Simulation summary

## Cd5Mg2Te7 (R3m), biaxially strained by +0.75% in the (0001) plane
HSE06 results
calculated lowest direct bandgap: 1.817 eV
energy difference ΔE with respect to the unstrained lattice: 0.726 meV/atom
average in-plane stress (tensile positive): 0.531 GPa

## Lu2SbBi (R-3m)
PBEsol results
minimum optical phonon frequency ω_min at the Γ point (imaginary modes negative): 85.68 cm^-1

## ZnIrBa2N (P4/mmm), Cu incorporated on the Zn sublattice, doped with 16.7% copper
r2SCAN results
unit-cell parameter a: 5.786 angstrom
c lattice constant: 3.782 angstrom
average bond length at the dopant site (14 nearest neighbors): 3.669 angstrom
volume change per atom: -0.470 %

## Mn8TaSc3 (P1)
r2SCAN results
remark: metallic, and in good metals electrons carry most of the heat
K/μ: 1.00
compressional wave velocity: 5.09 km s⁻¹
transverse sound velocity: 3.33 km s⁻¹
vm: 3.65 km s⁻¹
Debye temperature: 432 K
minimum lattice contribution to the thermal conductivity: 1.0 W/(m·K)

## Ga4ZnMn5 (P4/mmm), biaxially strained by +2.4% in the (001) plane
PBEsol+DMFT results
largest long-lived d-shell local moment in the paramagnetic state: 2.720 μ_B
largest instantaneous d-shell moment m_inst: 3.067 μ_B

## ZnCd2Rb3F9 (P-3m1)
r2SCAN shifted to the HSE06 gap results
direct optical absorption onset E_onset at 1 μm⁻¹: 7.23 eV
calculated onset–gap separation (E_onset − E_gap): 1.71 eV
direct optical absorption onset E_onset at 10 μm⁻¹: 7.56 eV
linear absorption coefficient (direct transitions, 589 nm): 0.00 per μm
η_max of an ideal 0.5 μm thick solar cell (direct transitions only): 0.0 %

## CuRb2Po2 (Ibam), biaxially strained by +0.5% in the (001) plane
LDA results
density of electronic states g(E) within roughly 0.2 eV on either side of the Fermi level: 0.907 states/eV per atom

## Pt3LaSb (I4mm)
PET-OMat-S (machine-learned potential) results
arithmetic mean of the Voigt and Reuss shear moduli: 34.48 GPa
isotropic Young's modulus in the Voigt–Reuss–Hill (VRH) scheme: 94.51 GPa
elastic modulus C11: 157.1 GPa
elastic modulus C12: 93.68 GPa
elastic modulus C13: 105.8 GPa
elastic modulus C33: 176.5 GPa

## Fe5O4F8 (Cmmm)
HSE06 results
maximum absolute local magnetic moment on Fe (atomic-sphere integration): 4.07 μ_B
maximum absolute local magnetic moment on F (atomic-sphere integration): 0.15 μ_B

## Sc3Ni4Zn4 (Immm)
r2SCAN results
imaginary dielectric function ε2 (interband only) at 0.5 eV: 106
imaginary dielectric function ε2 (interband only) at 0.75 eV: 78
imaginary dielectric function ε2 (interband only) at 1 eV: 48
imaginary dielectric function ε2 (interband only) at 1.25 eV: 38
imaginary dielectric function ε2 (interband only) at 1.5 eV: 29
imaginary dielectric function ε2 (interband only) at 2 eV: 21

## CsSc(HPO4)2 (P21/c)
r2SCAN results
hydrostatic pressure coefficient of the energy gap: 66.9 meV/GPa
calculated volume deformation potential of the band gap aV: -3.07 eV
calculated logarithmic volume derivative of the minimum direct bandgap: -3.09 eV
incompressibility K: 46.0 GPa

## TeSe2O6 (P2_1/c)
r2SCAN results
VB1–VB2 splitting: 1.00 eV

## ordered GeSe1.5S0.5 (Cm)
r2SCAN and r2SCAN+rVV10 results
static εr: 7.0

## AlAgSc2 (Fm-3m)
r2SCAN results
imaginary dielectric function ε2 (interband only) at 3 eV: 9.5
imaginary dielectric function ε2 (interband only) at 5 eV: 6.2

## TaLi5O5 (C2/m), Tm incorporated on the Li sublattice, Wyckoff site 4i, x = 0.29, y = 0, z = 0.15
r2SCAN with HSE06 band edges results
remark: further charges may be stable
number of unpaired non-4f electrons (q = +2): 0.00
number of unpaired non-4f electrons (q = +1): 1
number of unpaired non-4f electrons (q = 0): 0.00

## VFe2Zn (P4/mmm)
r2SCAN results
electronic DOS at the Fermi energy: 0.51 per eV per atom

## Sc2Ni2Si (C2/c)
r2SCAN results
Sc-site Vzz: 2.66 ×10²¹ V/m²
asymmetry parameter of the electric field gradient at Sc: 0.64
size of the Sc NMR quadrupolar coupling CQ: 14.1 MHz
highest Sc NQR frequency: 2.90 MHz
Ni-site Vzz: 4.28 ×10²¹ V/m²
asymmetry parameter of the electric field gradient at Ni: 0.13

## SnIn4Se3S (Pa-3)
HSE06 results
calculated energy gap: 1.81 eV

## ordered SnSb0.5As0.5 (R3m)
r2SCAN+rVV10 results
reflectance at 450 nm: 74 %
reflectance at 550 nm: 71 %
reflectance at 633 nm: 72 %
reflectance at 650 nm: 72 %

## AuRbO2 (Cmcm)
r2SCAN results
density-of-states mass of conduction electrons: 2.9 mₑ
effective DOS Nc (T = 300 K): 1.2e+20 cm⁻³
spacing of the two lowest CBs: 0.00 eV
valence-band hole effective mass: 2.5 mₑ
hole DOS mass mdh: 7.7 mₑ
effective DOS Nv (T = 300 K): 5.4e+20 cm⁻³

## Mn3CAs (Cmcm)
r2SCAN results
C-site Vzz: -1.16 ×10²¹ V/m²
asymmetry parameter of the electric field gradient at C: 0.78
As-site Vzz: -2.28 ×10²¹ V/m²
asymmetry parameter of the electric field gradient at As: 0.48
size of the As NMR quadrupolar coupling CQ: 17.1 MHz
highest As NQR frequency: 8.89 MHz

## ScYSe3 (C2/m), Tm incorporated on the Y sublattice, at the chemical potential limit most favorable to the defect
r2SCAN+rVV10 with HSE06 band edges results
formation energy E_f of the defect with charge 0 for a Fermi level at the top of the valence band: 0.04 eV

## BiNaSiO5 (P-1)
r2SCAN results
net spin moment: 0.00 μB/atom

## Fe2O5Te (P2_1/c)
HSE06 results
electronic part of the relative permittivity (εel): 4.99
RI: 2.23
refractive index anisotropy (Δn): 0.098
electronic zero-frequency reflectivity R(0): 0.146
electronic polarisability: 13.8 Å³ per formula unit

## ordered Ba0.5Ca0.5Mn2As2 (Pm)
PBEsol+DMFT results
remark: not the ground state
largest long-lived d-shell local moment in the paramagnetic state: 3.095 μ_B
largest instantaneous d-shell moment m_inst: 3.357 μ_B

## Zn2SrAs2 (P-3m1), Zn antisite on the As site
DD-RSH-CAM results
remark: further charges may be stable
(+3/+2) charge transition level above the VBM: 0.02 eV
(+3/+2) charge transition level below the CBM: 1.30 eV
(+2/+1) charge transition level above the VBM: 0.25 eV
(+2/+1) charge transition level below the CBM: 1.08 eV
(+1/0) charge transition level above the VBM: 0.57 eV
donor ionization energy (+1/0): 0.75 eV

## Ga4NiDy (Cmcm)
r2SCAN results
real permittivity ε′ at 633 nm: -3.2
imaginary dielectric function ε2(633 nm): 27

## GaSc3 (I4/mmm)
SevenNet-0 (machine-learned potential) results
remark: doubtful: it relaxed to a cell whose proportions differ from the given one's by over 8%
relative total energy (P63/mmc phase taken as zero): 21.59 meV/atom

## MgHgPbGeAs4 (C2)
PET-OMat-S (machine-learned potential) results
alloy formation enthalpy from the I-4 parent compounds MgHgPb2As4 and MgHgGe2As4: 0.620 meV/atom

## Dy3Ga5O12 (Ia-3d)
r2SCAN0 results
remark: of the electrons alone, at long wavelengths
RI: 1.88
refractive index anisotropy (Δn): 0.000

## Al2AsS4 (P4/nnc)
r2SCAN results
hydrostatic pressure coefficient of the energy gap: 75.0 meV/GPa
calculated volume deformation potential of the band gap aV: -2.12 eV
calculated logarithmic volume derivative of the minimum direct bandgap: -2.12 eV
incompressibility K: 28.3 GPa

## FeMgGe (P4/nmm)
r2SCAN results
distance between the nearest iron and germanium atoms: 2.51 angstrom
distance between the nearest magnesium and germanium atoms: 2.75 angstrom